Calculated properties

We ran DFT-r2SCAN on ordered HfIn0.5Al0.5 (#123) and found that its absorption cross section per unit volume of a small sphere in water from 400 to 700 nm is 15 μm²/μm³ and its absorption cross section per unit volume of a small sphere in water from 700 to 1350 nm is 7.4 μm²/μm³. When GaCo4Ti (#216) is calculated with DFT-r2SCAN, the absorption cross section per unit volume of a small sphere in water from 400 to 700 nm is 12 μm²/μm³ and the absorption cross section per unit volume of a small sphere in water from 700 to 1350 nm is 3.5 μm²/μm³. When Pd5CuTe8 (#216) is calculated with r2SCAN+rVV10, the absorption cross section per unit volume of a small sphere in water from 400 to 700 nm is 23 μm²/μm³ and the absorption cross section per unit volume of a small sphere in water from 700 to 1350 nm is 5.9 μm²/μm³. When Sc4SnC2S (P-6m2) is calculated with DFT-r2SCAN, the absorption cross section per unit volume of a small sphere in water from 400 to 700 nm is 17 μm²/μm³ and the absorption cross section per unit volume of a small sphere in water from 700 to 1350 nm is 5.5 μm²/μm³. We ran DFT-r2SCAN on La3Pd8Zn3 (C2/m) and found that its absorption cross section per unit volume of a small sphere in water from 400 to 700 nm is 16 μm²/μm³ and its absorption cross section per unit volume of a small sphere in water from 700 to 1350 nm is 6.4 μm²/μm³. When In2Au4Sr3 (#12) is calculated with DFT-r2SCAN, the absorption cross section per unit volume of a small sphere in water from 400 to 700 nm is 28 μm²/μm³ and the absorption cross section per unit volume of a small sphere in water from 700 to 1350 nm is 6.9 μm²/μm³. We ran DFT-r2SCAN on Ga4Rh2RuSr (#166) and found that its absorption cross section per unit volume of a small sphere in water from 400 to 700 nm is 17 μm²/μm³ and its absorption cross section per unit volume of a small sphere in water from 700 to 1350 nm is 5.1 μm²/μm³. We ran DFT-r2SCAN on ZnNi2Ge (#123) and found that its absorption cross section per unit volume of a small sphere in water from 400 to 700 nm is 24 μm²/μm³ and its absorption cross section per unit volume of a small sphere in water from 700 to 1350 nm is 7.0 μm²/μm³. When Al2Au2MgSc (#164) is calculated with DFT-r2SCAN, the absorption cross section per unit volume of a small sphere in water from 400 to 700 nm is 17 μm²/μm³ and the absorption cross section per unit volume of a small sphere in water from 700 to 1350 nm is 7.4 μm²/μm³. When YScZr2N4 (Imma) is calculated with DFT-r2SCAN, the absorption cross section per unit volume of a small sphere in water from 400 to 700 nm is 40 μm²/μm³ and the absorption cross section per unit volume of a small sphere in water from 700 to 1350 nm is 4.2 μm²/μm³. We ran DFT-r2SCAN on Al2Au2Sr (#139) and found that its absorption cross section per unit volume of a small sphere in water from 400 to 700 nm is 31 μm²/μm³ and its absorption cross section per unit volume of a small sphere in water from 700 to 1350 nm is 2.9 μm²/μm³. We ran DFT-r2SCAN on ZnCuZrSc (#216) and found that its absorption cross section per unit volume of a small sphere in water from 400 to 700 nm is 20 μm²/μm³ and its absorption cross section per unit volume of a small sphere in water from 700 to 1350 nm is 7.3 μm²/μm³. When AgMn2Cl6 (P-31m) is calculated with r2SCAN+U, the absorption cross section per unit volume of a small sphere in water from 400 to 700 nm is 3.5 μm²/μm³ and the absorption cross section per unit volume of a small sphere in water from 700 to 1350 nm is 13 μm²/μm³. We ran DFT-r2SCAN on YLa2SrS4 (#10) and found that its absorption cross section per unit volume of a small sphere in water from 400 to 700 nm is 34 μm²/μm³ and its absorption cross section per unit volume of a small sphere in water from 700 to 1350 nm is 24 μm²/μm³. We ran r2SCAN+rVV10 on Sc5SbTe4 (#71) and found that its absorption cross section per unit volume of a small sphere in water from 400 to 700 nm is 15 μm²/μm³ and its absorption cross section per unit volume of a small sphere in water from 700 to 1350 nm is 19 μm²/μm³. We ran DFT-r2SCAN on Al4CuNi3Y2 (#115) and found that its absorption cross section per unit volume of a small sphere in water from 400 to 700 nm is 27 μm²/μm³ and its absorption cross section per unit volume of a small sphere in water from 700 to 1350 nm is 5.5 μm²/μm³.